First-principles data

Calculations on Co2Ni2BeB4 (Immm) with PBEsol, quasi-harmonic to first order, at constant pressure, with the electrons' part, if any yield a heat capacity at constant pressure at 300 K by PBEsol of 164.7 J/(mol K).
With PBEsol, quasi-harmonic to first order, at constant pressure, we obtain for Zr₂Hf (P6/mmm, hexagonal) a heat capacity at constant pressure at 300 K by PBEsol of 74.7 J/(mol K).
Calculations on Cd₂Sm (P6/mmm, hexagonal) with PBEsol, quasi-harmonic to first order, at constant pressure, with the electrons' part, if any yield a heat capacity at constant pressure at 300 K by PBEsol of 77.4 J/(mol K).
With PBEsol, quasi-harmonic to first order, at constant pressure, with the electrons' part, if any, we obtain for NaZr2NbN4 (Cmmm) a heat capacity at constant pressure at 300 K by PBEsol of 160.8 J/(mol K).
Calculations on Hf₂BN (R3̄m, rhombohedral) with PBEsol, quasi-harmonic to first order, at constant pressure yield a heat capacity at constant pressure at 300 K by PBEsol of 78.0 J/(mol K).
Calculations on Y3ThCoC3 (Imm2) with PBEsol, quasi-harmonic to first order, at constant pressure yield a heat capacity at constant pressure at 300 K by PBEsol of 176.0 J/(mol K).
Calculations on Th4Os3 (I-43d) with PBEsol, quasi-harmonic to first order, at constant pressure, with the electrons' part, if any yield a heat capacity at constant pressure at 300 K by PBEsol of 176.4 J/(mol K).
Calculations on InHgSbTe (R3m, rhombohedral) with PBEsol, quasi-harmonic to first order, at constant pressure, with the electrons' part, if any yield a heat capacity at constant pressure at 300 K by PBEsol of 97.6 J/(mol K).
Calculations on BiScO3 (R3c) with PBEsol, quasi-harmonic to first order, at constant pressure yield a heat capacity at constant pressure at 300 K by PBEsol of 104.0 J/(mol K).
Calculations on rock-salt ZrB (Fm-3m) with PBEsol, quasi-harmonic to first order, at constant pressure yield a heat capacity at constant pressure at 300 K by PBEsol of 41.6 J/(mol K).
Calculations on W₃Nb (Fm3̄m, cubic) with PBEsol, quasi-harmonic to first order, at constant pressure yield a heat capacity at constant pressure at 300 K by PBEsol of 95.6 J/(mol K).
Calculations on LaCN₂F (Cmcm, orthorhombic) with PBEsol, quasi-harmonic to first order, at constant pressure yield a heat capacity at constant pressure at 300 K by PBEsol of 94.0 J/(mol K).
With PBEsol, quasi-harmonic to first order, at constant pressure, we obtain for Ru₂LaP₂ (I4/mmm, tetragonal) a heat capacity at constant pressure at 300 K by PBEsol of 113.5 J/(mol K).
Calculations on Sn₄Ni₈ScTm₃ (Pm3̄m, cubic) with PBEsol, quasi-harmonic to first order, at constant pressure, with the electrons' part, if any yield a heat capacity at constant pressure at 300 K by PBEsol of 406 J/(mol K).
With PBEsol, quasi-harmonic to first order, at constant pressure, with the electrons' part, if any, we obtain for Zn₃NbZr₄ (Im3̄m, cubic) a heat capacity at constant pressure at 300 K by PBEsol of 199.2 J/(mol K).
Experiment gives BP (F-43m) a heat capacity of 29.6 J/(mol K) (300 K). Calculations on c-BP with PBEsol, quasi-harmonic to first order, at constant pressure yield a heat capacity at constant pressure at 300 K by PBEsol of 29.6 J/(mol K).
With PBEsol, quasi-harmonic to first order, at constant pressure, with the electrons' part, if any, we obtain for Al₂Be₂Y (I4/mmm, tetragonal) a heat capacity at constant pressure at 300 K by PBEsol of 104.5 J/(mol K).
Calculations on SnZr₂B₂ (P6̄m2, hexagonal) with PBEsol, quasi-harmonic to first order, at constant pressure, with the electrons' part, if any yield a heat capacity at constant pressure at 300 K by PBEsol of 99.0 J/(mol K).
Calculations on Mo4PdP5 (P63/mmc) with PBEsol, quasi-harmonic to first order, at constant pressure, with the electrons' part, if any yield a heat capacity at constant pressure at 300 K by PBEsol of 218 J/(mol K).
With PBEsol, quasi-harmonic to first order, at constant pressure, we obtain for PrOsC2 (Amm2) a heat capacity at constant pressure at 300 K by PBEsol of 79.2 J/(mol K).
Calculations on Pt₂PdTa (Pmmn, orthorhombic) with PBEsol, quasi-harmonic to first order, at constant pressure, with the electrons' part, if any yield a heat capacity at constant pressure at 300 K by PBEsol of 98.8 J/(mol K).
Calculations on Hg₃IrTm₄ (P4/mmm, tetragonal) with PBEsol, quasi-harmonic to first order, at constant pressure, with the electrons' part, if any yield a heat capacity at constant pressure at 300 K by PBEsol of 205.6 J/(mol K).
Calculations on LaAsO4 (I41/amd) with PBEsol, quasi-harmonic to first order, at constant pressure yield a heat capacity at constant pressure at 300 K by PBEsol of 114.6 J/(mol K).
With PBEsol, quasi-harmonic to first order, at constant pressure, with the electrons' part, if any, we obtain for SmPaC2 (R-3m) a heat capacity at constant pressure at 300 K by PBEsol of 89.6 J/(mol K).
Calculations on AlYb₂Ge₂ (P4/mbm, tetragonal) with PBEsol, quasi-harmonic to first order, at constant pressure, with the electrons' part, if any yield a heat capacity at constant pressure at 300 K by PBEsol of 126.5 J/(mol K).
As measured, ZrN (Fm-3m) has a heat capacity of 39.6 J/(mol K) (rock salt). Calculations on rock salt ZrN with PBEsol, quasi-harmonic to first order, at constant pressure, with the electrons' part, if any yield a heat capacity at constant pressure at 300 K by PBEsol of 40.4 J/(mol K).
With PBEsol, quasi-harmonic to first order, at constant pressure, with the electrons' part, if any, we obtain for anti-Th3P4-type Pr₄As₃ a heat capacity at constant pressure at 300 K by PBEsol of 176.4 J/(mol K).
Calculations on Cd₂Au₄Ba (I4/mmm, tetragonal) with PBEsol, quasi-harmonic to first order, at constant pressure, with the electrons' part, if any yield a heat capacity at constant pressure at 300 K by PBEsol of 182.7 J/(mol K).
With PBEsol, quasi-harmonic to first order, at constant pressure, we obtain for SrEuTi2O5 (P4/mmm) a heat capacity at constant pressure at 300 K by PBEsol of 190.8 J/(mol K).
Calculations on CuSi₂P₃ (Imm2, orthorhombic) with PBEsol, quasi-harmonic to first order, at constant pressure, with the electrons' part, if any yield a heat capacity at constant pressure at 300 K by PBEsol of 124.8 J/(mol K).
With PBEsol, quasi-harmonic to first order, at constant pressure, with the electrons' part, if any, we obtain for Ra2YTaO6 (Fm-3m) a heat capacity at constant pressure at 300 K by PBEsol of 212 J/(mol K).